NaBaP3O9 [P212121] / r2SCAN meta-GGA / nearest neighbours (P–O): 1.48 Å / nearest neighbours (Na–O): 2.32 Å / nearest neighbours (Ba–O): 2.67 Å
ScMo2AlC2 MAX phase / r2SCAN meta-GGA / shear modulus: 91.5 GPa / Young's modulus: 239 GPa / Poisson ratio: 0.31 / density: 6.26 g/cm³ / hydrostatic bulk modulus: 206 GPa / universal anisotropy index: 0.93
La3ScIr8 [R3m, rhombohedral] / r2SCAN meta-GGA / interband ε2 (3 eV): 13 / interband ε2 (5 eV): 9.2
Mg8Hg3NbTe12 [P1, triclinic] / r2SCAN+rVV10 / computed band gap: 0.42 eV
PbRhH2F8 [C2/m, monoclinic] / r2SCAN+rVV10 / distance to the next valence band of its spin: 0.23 eV
Mg2GaAsN4 [Pmn2_1, orthorhombic] / HSE06 hybrid DFT / lattice thermal conductivity in its best direction at 300 K by the Boltzmann equation in HSE06: 68.24 W/(m K)
K2Si2O5 (dipotassium disilicate) [Cc, monoclinic] / HSE06 hybrid DFT / computed band gap: 6.10 eV
ZnCdAl4O8 [C2/m, monoclinic] / HSE06 hybrid DFT / volume: 10.0 Å³/atom
Hf3Sn [Cmcm] / DFT (PBEsol) / computed band gap: 0.00 eV
Al2(AsO4)(OH)3 [C2/m, monoclinic] / r2SCAN meta-GGA / computed least direct gap: 5.09 eV
ScPt5Al [P4/mmm, tetragonal] / r2SCAN meta-GGA / field gradient Vzz (Sc): -1.01 ×10²¹ V/m² / field gradient's asymmetry (Sc): 0.00 / quadrupole coupling size (Sc): 5.35 MHz / highest NQR line (Sc): 1.15 MHz / field gradient Vzz (Al): 0.05 ×10²¹ V/m² / field gradient's asymmetry (Al): 0.00
ScPaGe2O8 [I-4m2] / r2SCAN shifted to the HSE06 gap / refractive index at long wavelengths: 1.96 / electronic permittivity: 3.84 / refractive index at 589 nm: 2.00 / birefringence at long wavelengths: 0.063 / birefringence at 589 nm: 0.066 / Abbe number: 35